Formula	Space group	Functional	Volume per atom [Å³/atom]
Zr4Mo4SiGe3	Pm	HISS	17.0